DFT results

At the PBEsol+D3 level, Ba<sub>2</sub>BiSbO<sub>6</sub> (Fm-3m, no. 225) shows a volume of the unit cell (40 atoms) of 632.3 Å³. According to r²SCAN, Sr2P (P-3m1) has a volume of the unit cell (3 atoms) of 129.8 Å³ and a volume per atom of 43.25 Å³. According to r²SCAN, SrTmF<sub>5</sub> (C2/c, no. 15) has a volume of the unit cell (Z = 4) of 368.2 Å³. At the PET-MAD-S 1.6 (machine-learned potential) level, Y<sub>2</sub>InSe (R-3m, no. 166) shows a volume of the unit cell (hexagonal axes, 12 atoms) of 320.4 Å³. According to PET-OMat-S (machine-learned potential), ordered Zn<sub>0.1</sub>Cd<sub>0.3</sub>Hg<sub>0.6</sub>S<sub>0.2</sub>Te<sub>0.8</sub> (Cm, no. 8) has a volume of the unit cell of 1353 Å³, a number of atoms in the cell of 40 and a volume per atom of 33.83 Å³. At the PBEsol level, Y<sub>4</sub>PAsBiSb (P2/m, no. 10) shows a volume of the unit cell (8 atoms) of 207.4 Å³. At the r²SCAN level, CrP<sub>2</sub>O<sub>7</sub> (P2<sub>1</sub>, no. 4) shows a volume of the unit cell (20 atoms) of 247.0 Å³. At the PBEsol level, A-type scandium(III) oxide shows a volume of the unit cell of 54.33 Å³ and a number of formula units Z of 1. According to PBEsol, CdMg<sub>2</sub>SSe<sub>2</sub> (Imm2, no. 44) has a volume of the unit cell (Z = 2) of 307.2 Å³. According to PBEsol, Pd2Pt2Ni4SiGe3 (Pm) has a volume of the unit cell of 157.6 Å³, a number of atoms in the cell of 12 and a volume per atom of 13.13 Å³. At the PBEsol level, ZrCo<sub>6</sub>Ge<sub>3</sub>Si<sub>3</sub> (P-6m2, no. 187) shows a volume of the unit cell (13 atoms) of 159.6 Å³. At the r²SCAN level, CaZrTeO<sub>6</sub> (P312, no. 149) shows a volume of the unit cell of 123.5 Å³ and a number of atoms in the cell of 9. According to r²SCAN, CdGeAsP (I2<sub>1</sub>2<sub>1</sub>2<sub>1</sub>, no. 24) has a volume of the unit cell of 381.1 Å³ and a number of formula units Z of 4. At the MACE-MPA-0 (machine-learned potential) level, Co<sub>8</sub>BC<sub>3</sub> (C2/m, no. 12) shows a volume of the unit cell of 221.1 Å³ and a number of atoms in the cell of 24. At the PBEsol level, Sr3VPO8 (R3m) shows a volume of the unit cell (hexagonal axes, 39 atoms) of 515.8 Å³ and a volume per atom of 13.23 Å³. According to r2SCAN+rVV10, Al<sub>2</sub>Te<sub>2</sub>Se (Cc, no. 9) has a volume of the unit cell (20 atoms) of 598.4 Å³. According to r²SCAN, TaNiBe (P4/nmm) has a volume of the unit cell (Z = 2) of 73.50 Å³ and a volume per atom of 12.25 Å³. According to MACE-MPA-0 (machine-learned potential), PtPdCo2 (Pmmm) has a volume of the unit cell of 53.95 Å³ and a number of formula units Z of 1. According to PBEsol, ordered CdSn<sub>0.5</sub>Ge<sub>0.5</sub>Bi<sub>2</sub> (Ama2, no. 40) has a volume of the unit cell (32 atoms) of 1146 Å³. According to PBEsol, zinc orthosilicate (I4/mmm, no. 139) has a volume of the unit cell (14 atoms) of 129.5 Å³. At the LDA level, Zr<sub>2</sub>CSi (Pmn2<sub>1</sub>, no. 31) shows a volume of the unit cell of 119.0 Å³, a number of formula units Z of 2 and a volume per atom of 14.87 Å³. At the r2SCAN+rVV10 level, Co<sub>2</sub>RhSb<sub>3</sub> (Immm, no. 71) shows a volume of the unit cell of 209.4 Å³, a number of atoms in the cell of 12 and a volume per atom of 17.45 Å³. According to PBEsol, Zr<sub>2</sub>TaSi<sub>2</sub> (P4/mbm, no. 127) has a volume of the unit cell (Z = 2) of 172.4 Å³. According to WC, Y<sub>3</sub>PtZn<sub>2</sub> (P4/mmm, no. 123) has a volume of the unit cell of 128.1 Å³, a number of atoms in the cell of 6 and a volume per atom of 21.35 Å³. According to r²SCAN, V3Cr3Si2 (R32) has a volume of the unit cell (hexagonal axes) of 286.3 Å³ and a number of atoms in the cell of 24. According to r²SCAN, ZrTi5O3 (P31m) has a volume of the unit cell of 115.3 Å³ and a number of atoms in the cell of 9. According to r²SCAN, TaNbP<sub>2</sub> (P-6m2, no. 187) has a volume of the unit cell of 64.41 Å³ and a number of formula units Z of 1. At the PBEsol level, BaCdSn<sub>2</sub>Te<sub>4</sub> (P2/m, no. 10) shows a volume of the unit cell (Z = 1) of 263.7 Å³. At the PBEsol level, Ti<sub>4</sub>NbGe<sub>3</sub> (I4/mcm, no. 140) shows a volume of the unit cell of 503.8 Å³ and a number of atoms in the cell of 32. At the AM05 level, AgAu (R-3m) shows a volume of the unit cell (hexagonal axes) of 100.7 Å³ and a number of formula units Z of 3. At the MACE-MPA-0 (machine-learned potential) level, Zr<sub>3</sub>N (R-3c, no. 167) shows a volume of the unit cell (hexagonal axes, 24 atoms) of 437.3 Å³. At the r2SCAN+rVV10 level, C10H9N3O2 (P-1) shows a volume of the unit cell (Z = 2) of 448.3 Å³ and a volume per atom of 9.340 Å³.